Within r²SCAN, MgPb4S3Se2 [R3m] is found to have a formation energy from the elements of -0.70 eV atom⁻¹.
Within r2SCAN+U+rVV10, V₃O₂F₁₃ [P2₁/m] is found to have a formation energy from the elements of -2.54 eV atom⁻¹.
Within r²SCAN, MoNi2Rh6 [C2/m] is found to have a formation energy from the elements of -0.08 eV atom⁻¹.
Within PET-OMat-S (machine-learned potential), CoFe₂Pt₆Zr₃ [C2/m] is found to have a formation energy from the elements of -0.75 eV atom⁻¹.